First-principles data

- NiBi4 (P4/nbm): r2SCAN+rVV10 imaginary part of the interband dielectric function at 0.5 eV 92, imaginary part of the interband dielectric function at 0.75 eV 66, imaginary part of the interband dielectric function at 1 eV 57, imaginary part of the interband dielectric function at 1.25 eV 41, imaginary part of the interband dielectric function at 1.5 eV 39, imaginary part of the interband dielectric function at 2 eV 30
- SrY₃Te₄ (Pm-3m, #221): r2SCAN smallest principal plasma frequency ħω_p 4.86 eV, principal plasma energy ratio ħω_p,mid/ħω_p,max 1, planar-surface αs 50 %, visible light transmittance of a film 200 nm thick 17 %, −ε′/ε″ (555 nm) 0.00, reflectance R at λ = 555 nm 4 %
- MgAl₂SnO₆ (P-3m1, #164), under 4.5 GPa pressure: SCAN+rVV10 V/N 10.5 Å3/atom
- Y2C3N6 (C2/m), -3% biaxial strain in the (001) plane: v2-sregTM calculated energy band gap 2.31 eV
- Na₂LuS₂ (P-3m1, #164): vdW-DF-cx net magnetization 0.00 Bohr magnetons per atom
- glassy Ge₂₄Te₄₄S₃₂: r2SCAN+rVV10 (remark: a learned potential made the glass; the alloy has partly unmixed) ε(0) 15.0
- ordered AgTe₀.₅S₁.₅ (C2/c, #15): r2SCAN D(EF) with spin-orbit interaction 0.03 per eV per atom
- CuMgO₂ (P2₁/m, #11): r2SCAN effective mass of holes in the [101] direction 3.3 m₀, hole eff. mass (b direction) 4.8 m₀
- Pd2O3 (C2/m): r2SCAN average volume of palladium atoms by Bader partitioning 13.1 Å³, average volume of oxygen atoms by Bader partitioning 10.1 Å³
- (10-11)-oriented Na₂MgSn surface (P6₃/mmc, #194), Na termination above NaMg: r2SCAN Δz of surface Na (positive away from the slab center) -0.08 Å
- Sr₂NiMoO₆ (P2₁/c, #14): r2SCAN+U mean Ni spin magnetic moment including the spin polarization it induces 2 Bohr magnetons
- Cu₂RuGa (P4/mmm, #123): r2SCAN reflection dip wavelength λ_dip 420 nm, dip reflectivity R_dip 45 %
- Sc₅Al₂Sb (I4/mcm, #140): r2SCAN electronic density of states at the Fermi level N(EF) 0.72 per eV per atom
- ordered AlSb₀.₁₂₅As₀.₈₇₅ (F-43m, #216), holes: r2SCAN + SOC Seebeck coefficient S at T = 300 K and doping concentration 1e+18 cm⁻³ 470 μV/K, Seebeck coefficient S at T = 300 K and doping concentration 1e+19 cm⁻³ 276 μV/K, Seebeck coefficient S at T = 300 K and doping concentration 1e+20 cm⁻³ 115 μV/K, Seebeck coefficient S at T = 300 K and doping concentration 1e+21 cm⁻³ 42 μV/K
- Ag(111) [Fm-3m] on top of Bi₂Se₃O₁₀(110) [C2/c]: r2SCAN+rVV10 minimum interfacial distance 2.32 Å, interface dipole Δ 0.0141 eV
- Sc₂Fe₃Pt (P6₃/mmc, #194): r2SCAN average volume of scandium atoms by Bader partitioning 11.1 Å³, average volume of iron atoms by Bader partitioning 15.4 Å³, average volume of platinum atoms by Bader partitioning 24.3 Å³